DFT results

A neutral missing Mg atom in MgV2O5 [Cmcm] (Mg-rich conditions) was studied in r²SCAN+U, where its change of net moment equals 2 μB.
Within DFT (r2SCAN), a neutral missing Ge atom in Hf3GeO8 [I-42m] (Ge-rich conditions) is found to have a change of net moment of 0.0 μB.
A neutral Pb vacancy in Pb4(CO3)Cl6·H2O [P21/m] (site 2e at 0.25 0.25 0.99, Pb-rich) was studied in r²SCAN+rVV10, where its change of net moment equals 0.0 μB.